{"formula": "Ag2RhF8", "sg": "C2/m, #12", "xc": "PBEsol+DMFT", "γel [mJ/(mol K²)]": 48.02}
{"formula": "Co–Fe–B glass (61 at.% Co, 5 at.% Fe and 34 at.% B)", "xc": "r²SCAN", "remark": "a learned potential made the glass", "phonon entropy at 300 K [k_B per atom]": 2.60, "zero point energy EZP [meV per atom]": 58.0}
{"formula": "Zn3Rh4Ge", "sg": "P4/mmm, #123", "xc": "r²SCAN", "hull distance [meV per atom]": 11, "cohesive energy (E_coh) [eV atom⁻¹]": 4.31, "DOS at the Fermi level [per eV per atom]": 0.28, "band-structure Sommerfeld coefficient γ_band [mJ/(mol K²)]": 5.20, "density [g/cm³]": 10.61}
{"formula": "Na2SbBr5", "sg": "P-1", "xc": "a learned potential, harmonic, on a structure that the potential relaxed and DFT didn't", "edge ratio ν_high/ν_low of the lowest-lying vibrational band gap predicted by an ML potential (1 for a gapless spectrum)": 1.14, "zero-point vibrational energy (ZPVE) from a machine-learning interatomic potential [meV per atom]": 20.1, "S_vib (298 K, MLIP) [J/(mol K)]": 374.4}
{"formula": "Ag2Mg6Y", "sg": "P4/mmm, #123", "xc": "r²SCAN", "hull distance [meV per atom]": 55, "cohesive energy (E_coh) [eV atom⁻¹]": 2.34, "DOS at the Fermi level [per eV per atom]": 0.44, "band-structure Sommerfeld coefficient γ_band [mJ/(mol K²)]": 9.45, "density [g/cm³]": 3.72}
{"formula": "Mn3CrHf2", "sg": "R-3m, #166", "case": "+1.5% strain along the [1-100] axis, no transverse cell relaxation", "xc": "PBEsol+DMFT", "γel [mJ/(mol K²)]": 57.450}
{"formula": "Co2ZrLaSi2", "sg": "P-3m1, #164", "case": "biaxially strained by -2% in the (0001) plane", "xc": "PBEsol+DMFT", "γel [mJ/(mol K²)]": 16.458}
{"formula": "SnAgPd2", "sg": "Fm-3m, #225", "xc": "PBEsol+DMFT", "γel [mJ/(mol K²)]": 3.268}
{"formula": "FeMn2Si", "sg": "I4/mmm, #139", "xc": "r²SCAN", "hull distance [meV per atom]": 47, "cohesive energy (E_coh) [eV atom⁻¹]": 4.18, "DOS at the Fermi level [per eV per atom]": 0.43, "band-structure Sommerfeld coefficient γ_band [mJ/(mol K²)]": 4.04, "density [g/cm³]": 6.63}
{"formula": "AlNiFe2", "sg": "Immm, #71", "xc": "r²SCAN", "hull distance [meV per atom]": 75, "cohesive energy (E_coh) [eV atom⁻¹]": 4.66, "DOS at the Fermi level [per eV per atom]": 0.52, "band-structure Sommerfeld coefficient γ_band [mJ/(mol K²)]": 4.92, "density [g/cm³]": 6.92}
{"formula": "FeLiP2O7", "sg": "P21, #4", "xc": "r2SCAN+U", "vibrational entropy S_vib at T = 50 K [J/(mol K)]": 8, "vibrational entropy S_vib at T = 100 K [J/(mol K)]": 35, "vibrational entropy S_vib at T = 200 K [J/(mol K)]": 102, "vibrational entropy S_vib at T = 298 K [J/(mol K)]": 164, "vibrational entropy S_vib at T = 600 K [J/(mol K)]": 309, "vibrational entropy S_vib at T = 1000 K [J/(mol K)]": 436}
{"formula": "TaZrB2", "sg": "Amm2, #38", "xc": "r²SCAN", "hull distance [meV per atom]": 52, "cohesive energy (E_coh) [eV atom⁻¹]": 7.30, "DOS at the Fermi level [per eV per atom]": 0.31, "band-structure Sommerfeld coefficient γ_band [mJ/(mol K²)]": 2.96, "density [g/cm³]": 9.89, "formation energy E_f calculated with spin–orbit coupling (SOC) [eV atom⁻¹]": -0.789}